Calculated properties

r²SCAN predicts that Ti3N4 (C2/m) has a magnetic moment per formula unit of 0.00 μB. GGA-PBEsol gives FePt (R-3m, rhombohedral) a net magnetic moment of 3.10 μB per formula unit. GGA-PBE gives lithium orthoniobate (Li3NbO4) (Pmn21, orthorhombic) a net moment of 0.00 μB per formula unit. r²SCAN gives Zn2Ni3Fe (P4/mmm, tetragonal) a magnetic moment of 0.00 μB per formula unit.